Calculated properties

Compound; Space group; Case; Functional; Remark; ΔEf [eV]
orthorhombic ordered CdS0.625Se0.125Te0.25; Pmm2; neutral Se_Te, 32-atom cell, chemical potentials of the pure elements; optB88-vdW; doubtful: it includes the strain energy of another functional's geometry; -0.68